Computed values

| Formula | Symmetry | Theory | Result |
|---|---|---|---|
| ScPtGe | Pnma | r²SCAN | unit cell volume 208.3 Å³; number of atoms in the cell 12; volume per atom 17.36 Å³ |
| Au5Sc4La | P4/mmm | r2SCAN+rVV10 | volume of the conventional unit cell (10 atoms) 203.1 Å³ |
| SnRaCl6 | R-3 | HSE | volume of the unit cell (hexagonal axes) 678.6 Å³; number of formula units Z 3 |
| distorted inverse spinel lithium copper vanadate | - | GGA-PBE | conventional cell volume 300.4 Å³; number of atoms in the cell 28; volume per atom 10.73 Å³ |
| Tc4LaCaSi4 | Cmmm | r²SCAN | volume of the unit cell 357.4 Å³; number of atoms in the cell 20 |
| Pt8Rh2Cr | C2/m | r²SCAN | cell volume V (22 atoms) 327.4 Å³ |
| Co2ZnTe4 | Fd-3m | GGA-PBE | unit cell volume (56 atoms) 1318 Å³; volume per atom 23.54 Å³ |
| Ga2ZnNiLa | I-4m2 | r²SCAN | unit-cell volume (Z = 2) 185.1 Å³; volume per atom 18.51 Å³ |
| Zr6BiGdO16 | I-4m2 | r²SCAN | volume of the unit cell 562.6 Å³; number of formula units Z 2 |
| BiEuO2I | P2_1/m | r²SCAN | unit cell volume 245.2 Å³; number of formula units Z 2; volume per atom 24.52 Å³ |
| trilithium tantalate | Pmn2_1 | r²SCAN | volume of the unit cell (16 atoms) 178.6 Å³ |
| Mo2VC3 | P-6m2 | GGA-PBE | unit-cell volume 120.8 Å³; number of atoms in the cell 12 |